Simulation summary

When Cu(SCN)2(101) (P-1, No. 2) (Cu(SCN)2 termination above Cu(SCN)2) is calculated with r2SCAN+rVV10, the outer atoms move out from slab middle (S) is 0.03 Å, the outer atoms move out from slab middle (C) is 0.01 Å, the outer atoms move out from slab middle (N) is 0.00 Å and the outer atoms move out from slab middle (Cu) is -0.11 Å.

When VWO4(110) (Cmmm, No. 65) (a half layer of V termination above O) is calculated with r²SCAN, the outer atoms move out from slab middle (V) is -0.55 Å.

When rock salt YSe(110) (Fm-3m, No. 225) (a half layer of YSe termination above YSe) is calculated with r²SCAN, the outer atoms move out from slab middle (Y) is -0.39 Å and the outer atoms move out from slab middle (Se) is 0.15 Å.

We ran r²SCAN on the (110) surface of Lu2Ti2O7 (C2/m) (ending in O over O and Lu) and found that its outer atoms move out from slab middle (O) is -0.04 Å.

We ran r²SCAN on BaAl2Si2O8(10-10) (P-3, No. 147) (a half layer of BaO2 termination above AlSiO) and found that its outer atoms move out from slab middle (Ba) is 0.14 Å.

When BaLaCuO3(130) (Cmcm, No. 63) (O termination above CuO2) is calculated with r²SCAN, the outer atoms move out from slab middle (O) is -0.17 Å.

We ran r²SCAN on LaNiSb(110) (F-43m, No. 216) (LaNiSb termination above LaNiSb) and found that its outer atoms move out from slab middle (La) is 0.12 Å, its outer atoms move out from slab middle (Ni) is -0.34 Å and its outer atoms move out from slab middle (Sb) is 0.02 Å.

We ran r²SCAN on the (100) surface of Co2TiSi (Fm-3m) (ending in half a plane of Co over TiSi) and found that its outer atoms move out from slab middle (Co) is -0.20 Å.

We ran r²SCAN on the (130) surface of Sc2TaRu3 (Cmmm) (ending in half a plane of Ru over Sc2Ta) and found that its outer atoms move out from slab middle (Ru) is -0.25 Å.

When LaScF6(110) (Fm-3m, No. 225) (2 F termination above LaScF2) is calculated with r²SCAN, the outer atoms move out from slab middle (F) is -0.10 Å.

We ran r²SCAN on K3Ho(PO4)2(100) (P2_1/m, No. 11) (a half layer of K termination above O) and found that its outer atoms move out from slab middle (K) is -0.22 Å.

When the (40-3) surface of V8Cr2Ir (C2/m) (ending in V8Cr2Ir over V8Cr2Ir) is calculated with r²SCAN, the outer atoms move out from slab middle (Cr) is -0.17 Å and the outer atoms move out from slab middle (Ir) is -0.14 Å.